Calculated properties

## NiTaTe2 [Pmna]
r2SCAN meta-GGA results
atomic volume: 23.7 Å³/atom

## KNaThF6 [P-3]
r²SCAN+rVV10 results
density: 5.15 g/cm3
decomposition energy (negative if stable): -4 meV/atom
atomization energy per atom: 5.43 eV atom⁻¹
expt.: density 4.985 g/cm³ (single crystal, calculated from X-ray cell, X-ray diffraction)

## zincblende BeSe, under 4 GPa
DFT-LDA results
isotropic Poisson ratio (VRH): 0.251
isotropic aggregate VP: 6.204 km s⁻¹
speed of sound (shear waves, polycrystal): 3.579 km s⁻¹
θD from elastic constants: 471.4 K

## Ca3O6W [P21/c]
HSE06 hybrid DFT results
calculated min. direct gap: 4.98 eV
density: 5.17 g/cm3
decomposition energy (negative if stable): 21 meV/atom